First-principles data

| crystal | symmetry | functional | result |
|---|---|---|---|
| orthorhombic CuLa2PdSi4 | #38 | PET-OMat-S (machine-learned potential) | unit-cell volume 312.0 Å³; number of formula units Z 2 |
| orthorhombic Ag3Al8Ca3 | #71 | r²SCAN | unit-cell volume (Z = 2) 564.5 Å³ |
| Sc5AlIn2N8 | P2 | PBEsol | unit-cell volume 179.3 Å³; number of formula units Z 1; volume per atom 11.21 Å³ |
| Cd4TeS3 | Pmn21 | r2SCAN+rVV10 | unit-cell volume (16 atoms) 434.6 Å³; volume per atom 27.16 Å³ |
| trigonal Ga4SSe3 | #156 | rev-vdW-DF2 | unit-cell volume 192.9 Å³; number of formula units Z 1 |
| monoclinic AsBi3S3 | #11 | r²SCAN | unit-cell volume (Z = 2) 394.0 Å³ |
| rhombohedral GeMg2O6Sn | #146 | PBE+D3(BJ) | unit-cell volume (hexagonal axes) 322.3 Å³; number of formula units Z 3; volume per atom 10.74 Å³ |
| rhombohedral AlInLa2O6 | #148 | WC | unit-cell volume (hexagonal axes) 370.7 Å³; number of formula units Z 3 |